DFT results

According to HISS, monoclinic Sr2FeCuO4 [C2/m, no. 12] (at 4.5 GPa) has a calculated smallest direct gap of 3.200 eV and a largest spin moment on one atom of 2.639 μB.
At the HSE level, YLu3S8 [P1] (on the lattice of YSc3S8) shows a calculated smallest direct gap of 2.919 eV.
According to HSE, monoclinic InGa2AsSb2 [Cm, no. 8] has a calculated smallest direct gap of 0.310 eV.
Experiment gives CaF2 (fluorite, Fm-3m) a smallest direct gap of 11.7 eV (single crystal, Γ15-Γ1 interband transition, above exciton peak, reflection spectra). At the AM05 level, CaF2 [P63/mmc] shows a calculated smallest direct gap of 5.984 eV.
At the PBEsol+D3(BJ) level, SiCN2 [Pmn21] (+3% biaxial strain in the (001) plane, other dimensions held) shows a calculated smallest direct gap of 1.795 eV.
At the DFT-LDA level, RbAlPH [P63mc] (+3% biaxial strain in the (0001) plane) shows a calculated smallest direct gap of 2.307 eV.
At the PBE0-1/3 level, rhombohedral MgHg3S2Se2 [R3m, no. 160] (+2% biaxial strain parallel to (0001)) shows a calculated smallest direct gap of 1.615 eV.
In the lab, unstrained BaS (phase not stated) shows a smallest direct gap of 3.94 eV (2 K, at X). According to OFR2, hexagonal BaS [P63/mmc, no. 194] (+4.5% [0001]/[11-20] shear strain) has a calculated smallest direct gap of 2.254 eV.
At the HSE level, hexagonal CsScS2 [P63/mmc, no. 194] (at 6 GPa) shows a calculated smallest direct gap of 3.546 eV.
According to GGA-PBEsol, orthorhombic MgHgZn3Se5 [Imm2, no. 44] has a calculated smallest direct gap of 0.715 eV.
At the DD-RSH-CAM level, Na2AlGaS4 [I-4] shows a calculated smallest direct gap of 5.225 eV.
According to HSE, tetragonal KAuSe2 [P4/mbm, no. 127] has a calculated smallest direct gap of 1.954 eV.
According to HSE, an atomically thin sheet of Sn2SeTe has a calculated smallest direct gap of 1.271 eV and a hole mass (harmonic mean over directions) of 0.193 m_e.
At the rev-vdW-DF2 level, the (110) monoclinic BaGaTaO5 surface [C2/c, no. 15] (10.7 Å thick film) shows a calculated smallest direct gap of 3.639 eV.
At the DFT-LDA level, monoclinic Li2PbSnS2Se2 [P2, no. 3] (-1.5% biaxial strain parallel to (001)) shows a calculated smallest direct gap of 1.794 eV.